Calculated properties

We ran r2SCAN+U on MgMoF₆ (space group #148) and found that its magnetisation is 0.22 T.
When Fe₃Rh₁₂Al (space group #123) is calculated with r2SCAN meta-GGA, the magnetisation is 0.23 T and the spin polarisation at Fermi level is -9 %.